Calculated properties

Within DFT (r2SCAN), RhNb3S6 in P6322 is found to have a volume of the conventional unit cell of 349.4 Å³ and a number of formula units Z of 2.
Within BLYP, hexagonal LaPt<sub>2</sub>Ga in P6<sub>3</sub>/mmc is found to have a volume of the conventional unit cell (Z = 2) of 177.7 Å³.
orthorhombic CrPdAu<sub>3</sub> in Cmcm was studied in DFT (r2SCAN), where its volume of the conventional unit cell (20 atoms) equals 327.8 Å³.
Within DFT (LDA), tetragonal MgGeO<sub>2</sub> in P4mm is found to have a volume of the conventional unit cell of 56.51 Å³, a number of formula units Z of 1 and a volume per atom of 14.13 Å³.
CaRuSi in P4/nmm was studied in DFT (r2SCAN), where its volume of the conventional unit cell (Z = 2) equals 120.2 Å³.
LiPt in P-6m2 was studied in DFT (PBE), where its volume of the conventional unit cell equals 27.95 Å³, its number of formula units Z equals 1 and its volume per atom equals 13.97 Å³.
orthorhombic Nb<sub>5</sub>Rh<sub>6</sub>Au in Immm was studied in DFT (r2SCAN), where its volume of the conventional unit cell equals 373.4 Å³ and its number of formula units Z equals 2.
Within DFT (r2SCAN), rhombohedral PbCdF<sub>6</sub> in R-3 is found to have a volume of the conventional unit cell (hexagonal axes) of 374.4 Å³ and a number of formula units Z of 3.
cubic barium stannate in Pm-3m was studied in DFT (PBEsol), where its volume of the conventional unit cell (5 atoms) equals 70.34 Å³.
orthorhombic HoGaO<sub>3</sub> in Pnma was studied in DFT (r2SCAN), where its volume of the conventional unit cell (Z = 4) equals 216.8 Å³.
L10 CoPt in P4/mmm was studied in r2SCAN+rVV10, where its volume of the conventional unit cell equals 26.40 Å³ and its number of formula units Z equals 1.
Within DFT (PBE), orthorhombic Pt<sub>2</sub>Pd<sub>4</sub>GeSi<sub>2</sub> in Amm2 is found to have a volume of the conventional unit cell of 270.5 Å³, a number of atoms in the cell of 18 and a volume per atom of 15.03 Å³.
triclinic Mn<sub>8</sub>FeCoGa<sub>2</sub> in P-1 was studied in PET-OMat-S (machine-learned potential), where its volume of the conventional unit cell equals 142.7 Å³, its number of atoms in the cell equals 12 and its volume per atom equals 11.89 Å³.
Within DFT (PBEsol), tetragonal Ag<sub>3</sub>Sn in I4/mmm is found to have a volume of the conventional unit cell of 145.6 Å³, a number of atoms in the cell of 8 and a volume per atom of 18.20 Å³.
hexagonal Sc<sub>5</sub>Pb<sub>3</sub> in P6<sub>3</sub>/mcm was studied in B3LYP, where its volume of the conventional unit cell (16 atoms) equals 397.8 Å³ and its volume per atom equals 24.86 Å³.
Sc2Ir5B2P in P4/mbm was studied in DFT (r2SCAN), where its volume of the conventional unit cell (Z = 2) equals 262.8 Å³.